First-principles data

* Pb₃Ga₃SbSi₂O₁₄ [P321, trigonal]: r2SCAN energy above the convex hull 0.0 meV/atom, cohesive energy per atom 5.08 eV/atom, theoretical density 6.63 g/cm3, formation energy with SOC -2.050 eV/atom
* TlPuVO₆ [C2, monoclinic]: r2SCAN+U energy above the convex hull 90 meV/atom, theoretical density 6.00 g/cm3
* Mn₂SnS₆ [C2/m, monoclinic]: r2SCAN+rVV10 energy above the convex hull 28 meV/atom, cohesive energy per atom 3.88 eV/atom, theoretical density 3.89 g/cm3, formation energy with SOC -0.677 eV/atom
* PbMgGeCl6 [P-31c]: r2SCAN+rVV10 energy above the convex hull 54 meV/atom, cohesive energy per atom 3.37 eV/atom, theoretical density 3.65 g/cm3, formation energy with SOC -1.462 eV/atom
* CoFeO(BO₃) warwickite: r2SCAN+U energy above the convex hull 25 meV/atom, theoretical density 4.61 g/cm3
* RbNa₂CrF₈ [P-1, triclinic]: r2SCAN+U energy above the convex hull 47 meV/atom, theoretical density 3.28 g/cm3
* CeSe₄Br₆ [P-1, triclinic]: r2SCAN+rVV10 energy above the convex hull 14 meV/atom, cohesive energy per atom 3.02 eV/atom, theoretical density 4.39 g/cm3
* MnFeSi₂O₆ [C2/c, monoclinic]: r2SCAN+U energy above the convex hull 3 meV/atom, theoretical density 3.80 g/cm3 [measured: MnFeSi2O6 (pyroxmangite, P-1): density = 3.817 g/cm³ (298 K, X-ray)]
* Y₂GeI₂ [R-3m, rhombohedral]: r2SCAN+rVV10 energy above the convex hull 0.0 meV/atom, cohesive energy per atom 4.58 eV/atom, theoretical density 5.16 g/cm3, formation energy with SOC -1.438 eV/atom
* RaBeSiO₄ [Cm, monoclinic]: r2SCAN energy above the convex hull 0.0 meV/atom, cohesive energy per atom 6.18 eV/atom, theoretical density 5.41 g/cm3, formation energy with SOC -3.139 eV/atom
* CdRhTeO₆ [P-31c, trigonal]: r2SCAN energy above the convex hull 19 meV/atom, cohesive energy per atom 3.96 eV/atom, theoretical density 6.52 g/cm3, formation energy with SOC -1.086 eV/atom
* C₂₂H₂₄O₂ [P-1, triclinic]: r2SCAN+rVV10 energy above the convex hull 121 meV/atom, cohesive energy per atom 4.97 eV/atom, theoretical density 1.30 g/cm3
* Bi6AmO12 [R-3]: r2SCAN energy above the convex hull 40 meV/atom, cohesive energy per atom 4.11 eV/atom, theoretical density 9.20 g/cm3, formation energy with SOC -1.376 eV/atom
* Sr₃Bi₂Se₆ [R-3m, rhombohedral]: r2SCAN+rVV10 energy above the convex hull 32 meV/atom, cohesive energy per atom 3.94 eV/atom, theoretical density 5.85 g/cm3, formation energy with SOC -1.425 eV/atom
* C10H14GeN6O4 [C2/c]: r2SCAN+rVV10 energy above the convex hull 299 meV/atom, cohesive energy per atom 4.61 eV/atom, theoretical density 1.70 g/cm3
* TlFeNpO6 [P-31c]: r2SCAN+U energy above the convex hull 54 meV/atom, theoretical density 8.37 g/cm3
* AgZn₂InTe₄ [I-42m, tetragonal]: r2SCAN+rVV10 energy above the convex hull 10 meV/atom, cohesive energy per atom 2.82 eV/atom, theoretical density 5.85 g/cm3, formation energy with SOC -0.412 eV/atom
* PbCdMn₂F₈ [Cmmm, orthorhombic]: r2SCAN+U energy above the convex hull 56 meV/atom, theoretical density 5.24 g/cm3, formation energy with SOC -2.658 eV/atom
* Hg₂GeF₈ [C2/m, monoclinic]: r2SCAN energy above the convex hull 9 meV/atom, cohesive energy per atom 3.16 eV/atom, theoretical density 7.03 g/cm3, formation energy with SOC -2.074 eV/atom
* Li2Tl2US4 [C2/m]: r2SCAN energy above the convex hull 27 meV/atom, cohesive energy per atom 4.01 eV/atom, theoretical density 6.18 g/cm3, formation energy with SOC -1.239 eV/atom
* K₂PuO₂Cl₄ [C2/m, monoclinic]: r2SCAN+U energy above the convex hull 0.0 meV/atom, theoretical density 3.61 g/cm3
* ThH₂Po [Pmmn, orthorhombic]: r2SCAN energy above the convex hull 0.0 meV/atom, cohesive energy per atom 4.05 eV/atom, theoretical density 10.45 g/cm3, formation energy with SOC -0.810 eV/atom
* BiNiRhO₆ [P4₂nm, tetragonal]: r2SCAN+U energy above the convex hull 55 meV/atom, theoretical density 7.51 g/cm3, formation energy with SOC -0.929 eV/atom
* CuMgMn₄O₈ [P1, triclinic]: r2SCAN+U energy above the convex hull 36 meV/atom, theoretical density 4.78 g/cm3